At the r2SCAN level, Mg2PtSn2 [P-1, triclinic] shows a plasma frequency of 4.44 eV, a rms Fermi velocity of 6.85 ×10⁵ m/s, a resistivity times mean free path of 18.8 ×10⁻¹⁶ Ω m², a lowest plasma frequency of 3.39 eV, a highest plasma frequency of 5.19 eV and a resistivity times mean free path along best axis of 15.1 ×10⁻¹⁶ Ω m².